[PBEsol+D3(BJ)] rock-salt NaCl (Fm-3m): unit cell volume (Z = 4) = 165.5 Å³
[GGA-PBE] rock-salt ScSb (Fm-3m): unit cell volume = 204.0 Å³, number of atoms in the cell = 8
[r²SCAN+U] BiMgCoO5 (#14): unit cell volume (32 atoms) = 423.4 Å³
[r2SCAN meta-GGA] Pr6Fe13Sn (#140): unit cell volume = 1584 Å³, number of atoms in the cell = 80
[GGA-PBEsol] LiLaTe2 (#166): unit cell volume (hexagonal axes) = 362.9 Å³, number of atoms in the cell = 12, volume per atom = 30.24 Å³
[SevenNet-0 (machine-learned potential)] Nb2TiO6 (#164): unit cell volume (Z = 1) = 91.67 Å³
[vdW-DF3-opt1] Hf4ZrSSe9 (#156): unit cell volume (15 atoms) = 365.5 Å³, volume per atom = 24.37 Å³
[r²SCAN+U] Sr2CaCu2O4Cl2 (I4/mmm): unit cell volume (22 atoms) = 339.9 Å³
[r²SCAN+D3(BJ)] MgAl2Se4 (#166): unit cell volume (hexagonal axes, 21 atoms) = 498.7 Å³
[r2SCAN meta-GGA] ThNi5P2 (Immm): unit cell volume = 213.3 Å³, number of formula units Z = 2, volume per atom = 13.33 Å³
[PBE+D3(BJ)] CdI2-type hafnium diselenide: unit cell volume (3 atoms) = 72.54 Å³, volume per atom = 24.18 Å³
[GGA-PBEsol] ZrWSi (#46): unit cell volume = 195.7 Å³, number of formula units Z = 4, volume per atom = 16.31 Å³